formula, symmetry, method, mean atomic volume [Å³/atom]
AgCm3SnS7, P63, r2SCAN, 22.5